First-principles data

Within DFT (r2SCAN), CdGa6GeAs8 (F-43m) (temperature: 300, doping: 20) is found to have a complexity factor (n-type, 10²⁰ carriers/cm³, 300 K) of 1.5 and a p-type N_v*K* at 300 K and a carrier density of 10²⁰ cm⁻³ of 2.2.